First-principles data

Sr3Nb2CS4 (Cmcm)
functional: DFT (r2SCAN)
unit-cell volume (Z = 16): 3723 Å³

CoHfS3 (P4/mmm)
functional: r2SCAN+rVV10
unit-cell volume: 77.85 Å³
number of formula units Z: 1